First-principles data

According to r2SCAN, the (100) surface of CuNiO2 in C2/m (4.8 Å film) (remark: doubtful) has a CBM depth below vacuum of 4.53 eV.
According to HSE06, the (001) surface of MgInBr3 in Pnma (ending in Br over In, from the bulk band edges) has a CBM depth below vacuum of 3.48 eV.
According to r2SCAN, the (010) surface plane of Be2ZnTe3 in Cc, monoclinic (film 6.1 angstroms in thickness) has a CBM depth below vacuum of 3.77 eV.
At the r²SCAN+U level, the (001) surface of Y2MgVO6 in P21/c (ending in 0.5 O (out of 2 O) over Y2O2, 2 O, MgV, 2 O, Y2O2, 2 O and MgV, from the bulk band edges) shows a CBM depth below vacuum of 3.51 eV.
According to r2SCAN, the (100) surface plane of BaCuScS3 in Cmcm, orthorhombic (BaCuScS3-terminated, with BaCuScS3 beneath, from the bulk band edges) has a CBM depth below vacuum of 2.96 eV.
According to r2SCAN, the (110) surface plane of Ge3Sb4O12 in I-43d, cubic (O-terminated, with half a plane of Sb, O and Ge beneath, from the bulk band edges) has a CBM depth below vacuum of 2.70 eV.
At the r²SCAN+D3(BJ) level, a sheet of HfSn3S5Se3 in Pm (1 layer) shows a CBM depth below vacuum of 5.70 eV.
According to PBEsol, the (100) surface plane of CuInS2 in Pnma, orthorhombic (film 12.8 angstroms in thickness) has a CBM depth below vacuum of 4.95 eV. In experiments on CuInS2 (chalcopyrite, I-42d), the surface electron affinity is 4.04 eV.
According to r²SCAN+U, the (010) surface plane of MnSc2TeO8 in Cmmm, orthorhombic (terminated by 2 O, with MnSc2TeO4 beneath, from the bulk band edges) has a CBM depth below vacuum of 6.54 eV.
At the HISS level, an atomically thin sheet of MoTlOI4 in C2, monoclinic (number of layers: 3) (remark: not the ground state) shows a CBM depth below vacuum of 4.99 eV.
According to PBEsol, the (11-20) surface plane of Cd3Hg2Se5 in R3m, rhombohedral (film 4.3 angstroms in thickness) has a CBM depth below vacuum of 4.00 eV.
According to HSE06, the (001) surface plane of Ag5(PO4)Se in P4/nmm, tetragonal (Se-terminated, with 4 Ag beneath, from the bulk band edges) has a CBM depth below vacuum of 4.54 eV.
According to LDA, the (11-20) surface of In3Ga2P2Sb3 in R3m (4.3 Å film) has a CBM depth below vacuum of 3.79 eV.
According to r2SCAN, phosphorus incorporated on the selenium sublattice (P_Se) in a sheet of HfPtS3Se (16.7% P doping) (remark: doubtful) has a CBM depth below vacuum of 5.49 eV.
At the PBEsol level, the (11-20) surface plane of In2Al2NP3 in P3m1, trigonal (film 5.8 angstroms in thickness) shows a CBM depth below vacuum of 4.34 eV.
According to r²SCAN+rVV10, the (110) surface of AgCuIn2Se4 in I-4 (ending in CuInSe2 over Se, from the bulk band edges) has a CBM depth below vacuum of 5.17 eV.